* Ba3Pt2Ag3 (Cmcm): r2SCAN meta-GGA energy above the hull (EAH) 52 meV per atom, cohesive energy of the solid 3.77 eV atom⁻¹, electronic density of states at the Fermi level N(EF) 0.27 per eV per atom, bare Sommerfeld coefficient 5.20 mJ/(mol K²), volumetric mass density 7.92 g/cm³, energy of formation including the spin-orbit interaction -0.477 eV atom⁻¹
* ScZrAl2 (Pmmm): r2SCAN meta-GGA energy above the hull (EAH) 43 meV per atom, cohesive energy of the solid 4.69 eV atom⁻¹, electronic density of states at the Fermi level N(EF) 0.66 per eV per atom, bare Sommerfeld coefficient 6.24 mJ/(mol K²), volumetric mass density 4.09 g/cm³
* ScNbRu2 (P4/mmm): r2SCAN meta-GGA energy above the hull (EAH) 9 meV per atom, cohesive energy of the solid 6.35 eV atom⁻¹, electronic density of states at the Fermi level N(EF) 0.24 per eV per atom, bare Sommerfeld coefficient 2.32 mJ/(mol K²), volumetric mass density 8.80 g/cm³
* YCo3Zn2 (P6/mmm): r2SCAN meta-GGA energy above the hull (EAH) 56 meV per atom, cohesive energy of the solid 3.71 eV atom⁻¹, electronic density of states at the Fermi level N(EF) 0.34 per eV per atom, bare Sommerfeld coefficient 4.86 mJ/(mol K²), volumetric mass density 7.46 g/cm³
* Zr5Sb3O (P63/mcm): r2SCAN meta-GGA energy above the hull (EAH) 83 meV per atom, cohesive energy of the solid 5.55 eV atom⁻¹, electronic density of states at the Fermi level N(EF) 0.41 per eV per atom, bare Sommerfeld coefficient 8.73 mJ/(mol K²), volumetric mass density 7.87 g/cm³, energy of formation including the spin-orbit interaction -1.222 eV atom⁻¹
* Rh6InGa5 (Cmmm): r2SCAN meta-GGA energy above the hull (EAH) 34 meV per atom, cohesive energy of the solid 4.77 eV atom⁻¹, electronic density of states at the Fermi level N(EF) 0.37 per eV per atom, bare Sommerfeld coefficient 10.4 mJ/(mol K²), volumetric mass density 10.65 g/cm³
* Hf4AlP (I422): r2SCAN meta-GGA energy above the hull (EAH) 0.0 meV per atom, cohesive energy of the solid 6.16 eV atom⁻¹, electronic density of states at the Fermi level N(EF) 0.34 per eV per atom, bare Sommerfeld coefficient 4.80 mJ/(mol K²), volumetric mass density 11.39 g/cm³, energy of formation including the spin-orbit interaction -0.755 eV atom⁻¹
* CrGeOS (R3m): r2SCAN+rVV10 energy above the hull (EAH) 426 meV per atom, cohesive energy of the solid 4.34 eV atom⁻¹, electronic density of states at the Fermi level N(EF) 0.30 per eV per atom, bare Sommerfeld coefficient 2.84 mJ/(mol K²), volumetric mass density 4.76 g/cm³